## CuGa3As2Se2 [P-4m2]
r²SCAN results
√⟨u_c²⟩ of Cu at 298 K: 0.127 Å
u_rms of Cu perpendicular to c at 298 K: 0.124 Å
√⟨u_c²⟩ of Ga at 298 K: 0.095 Å
u_rms of Ga perpendicular to c at 298 K: 0.092 Å
√⟨u_c²⟩ of As at 298 K: 0.087 Å
u_rms of As perpendicular to c at 298 K: 0.084 Å

## O5 Sc1 Sr2 Zn1 [Cmc2_1, No. 36]
r²SCAN results
rms vibrational amplitude of Sc in the a direction at 298 K: 0.084 Å
rms vibrational amplitude of Sc in the b direction at 298 K: 0.077 Å
√⟨u_c²⟩ of Sc at 298 K: 0.075 Å
rms vibrational amplitude of O in the a direction at 298 K: 0.083 Å
rms vibrational amplitude of O in the b direction at 298 K: 0.086 Å
√⟨u_c²⟩ of O at 298 K: 0.096 Å

## α-P3N5 [C2/c]
r²SCAN results
rms vibrational amplitude of P in the a direction at 298 K: 0.054 Å
rms vibrational amplitude of P in the b direction at 298 K: 0.063 Å
√⟨u_c²⟩ of P at 298 K: 0.056 Å
rms vibrational amplitude of N in the a direction at 298 K: 0.084 Å
rms vibrational amplitude of N in the b direction at 298 K: 0.096 Å
√⟨u_c²⟩ of N at 298 K: 0.090 Å

## As4 Ca3 Si2 [C2/c, No. 15]
r²SCAN results
rms vibrational amplitude of As in the a direction at 298 K: 0.093 Å
rms vibrational amplitude of As in the b direction at 298 K: 0.087 Å
√⟨u_c²⟩ of As at 298 K: 0.089 Å

## Ag4 Ge1 P10 [R3m, No. 160]
r²SCAN results
√⟨u_c²⟩ of Ag at 298 K: 0.115 Å
u_rms of Ag perpendicular to c at 298 K: 0.110 Å
√⟨u_c²⟩ of Ge at 298 K: 0.103 Å
u_rms of Ge perpendicular to c at 298 K: 0.102 Å
√⟨u_c²⟩ of P at 298 K: 0.093 Å
u_rms of P perpendicular to c at 298 K: 0.090 Å

## Li8 O6 Ta1 [P-1, No. 2]
r²SCAN results
rms vibrational amplitude of Li in the a direction at 298 K: 0.110 Å
rms vibrational amplitude of Li in the b direction at 298 K: 0.112 Å
√⟨u_c²⟩ of Li at 298 K: 0.108 Å
rms vibrational amplitude of Ta in the a direction at 298 K: 0.062 Å
rms vibrational amplitude of Ta in the b direction at 298 K: 0.058 Å
√⟨u_c²⟩ of Ta at 298 K: 0.059 Å

## Bi1 Co1 Ir1 O6 [P4_2nm, No. 102]
r2SCAN+U results
√⟨u_c²⟩ of Bi at 298 K: 0.053 Å
u_rms of Bi perpendicular to c at 298 K: 0.065 Å
√⟨u_c²⟩ of Co at 298 K: 0.057 Å
u_rms of Co perpendicular to c at 298 K: 0.071 Å
√⟨u_c²⟩ of Ir at 298 K: 0.048 Å
u_rms of Ir perpendicular to c at 298 K: 0.054 Å

## Ge1 Se3 Te1 Zr1 [Cmc2_1, No. 36]
r2SCAN+rVV10 results
rms vibrational amplitude of Zr in the a direction at 298 K: 0.077 Å
rms vibrational amplitude of Zr in the b direction at 298 K: 0.101 Å
√⟨u_c²⟩ of Zr at 298 K: 0.086 Å
rms vibrational amplitude of Ge in the a direction at 298 K: 0.093 Å
rms vibrational amplitude of Ge in the b direction at 298 K: 0.111 Å
√⟨u_c²⟩ of Ge at 298 K: 0.093 Å

## Al2 Br8 Ge1 [C2/m, No. 12]
r2SCAN+rVV10 results
rms vibrational amplitude of Br in the a direction at 298 K: 0.184 Å
rms vibrational amplitude of Br in the b direction at 298 K: 0.217 Å
√⟨u_c²⟩ of Br at 298 K: 0.185 Å

## K2 O4 Zn3 [C2/c, No. 15]
r²SCAN results
rms vibrational amplitude of K in the a direction at 298 K: 0.128 Å
rms vibrational amplitude of K in the b direction at 298 K: 0.124 Å
√⟨u_c²⟩ of K at 298 K: 0.125 Å
rms vibrational amplitude of Zn in the a direction at 298 K: 0.094 Å
rms vibrational amplitude of Zn in the b direction at 298 K: 0.091 Å
√⟨u_c²⟩ of Zn at 298 K: 0.089 Å

## CaCu(AsO4)(OH) [P212121]
r²SCAN results
rms vibrational amplitude of O in the a direction at 298 K: 0.087 Å
rms vibrational amplitude of O in the b direction at 298 K: 0.094 Å
√⟨u_c²⟩ of O at 298 K: 0.099 Å

## La5 Mo2 O12 [P1, No. 1]
r2SCAN+U results
rms vibrational amplitude of O in the a direction at 298 K: 0.084 Å
rms vibrational amplitude of O in the b direction at 298 K: 0.085 Å
√⟨u_c²⟩ of O at 298 K: 0.086 Å

## Rb1 Se2 V1 [Fddd, No. 70]
r2SCAN+rVV10 results
rms vibrational amplitude of Se in the a direction at 298 K: 0.131 Å
rms vibrational amplitude of Se in the b direction at 298 K: 0.159 Å
√⟨u_c²⟩ of Se at 298 K: 0.152 Å

## clinopyroxene CaNiGe2O6
r2SCAN+U results
rms vibrational amplitude of Ca in the a direction at 298 K: 0.091 Å
rms vibrational amplitude of Ca in the b direction at 298 K: 0.079 Å
√⟨u_c²⟩ of Ca at 298 K: 0.082 Å
rms vibrational amplitude of Ni in the a direction at 298 K: 0.070 Å
rms vibrational amplitude of Ni in the b direction at 298 K: 0.072 Å
√⟨u_c²⟩ of Ni at 298 K: 0.068 Å

## ScAlO3 (scandium orthoaluminate) [P2_1/m, No. 11]
r²SCAN results
rms vibrational amplitude of Sc in the a direction at 298 K: 0.065 Å
rms vibrational amplitude of Sc in the b direction at 298 K: 0.059 Å
√⟨u_c²⟩ of Sc at 298 K: 0.063 Å
rms vibrational amplitude of Al in the a direction at 298 K: 0.060 Å
rms vibrational amplitude of Al in the b direction at 298 K: 0.059 Å
√⟨u_c²⟩ of Al at 298 K: 0.062 Å

## As2 Mg2 O8 Sr1 [P-1, No. 2]
r²SCAN results
rms vibrational amplitude of As in the a direction at 298 K: 0.065 Å
rms vibrational amplitude of As in the b direction at 298 K: 0.078 Å
√⟨u_c²⟩ of As at 298 K: 0.074 Å
rms vibrational amplitude of O in the a direction at 298 K: 0.092 Å
rms vibrational amplitude of O in the b direction at 298 K: 0.101 Å
√⟨u_c²⟩ of O at 298 K: 0.096 Å